{"compound": "Li₃W₂N₄", "space_group": "R3̄m, rhombohedral", "method": "DFT (r2SCAN)", "unit cell volume (hexagonal axes, 27 atoms) [Å³]": 246.5, "volume per atom [Å³]": 9.130}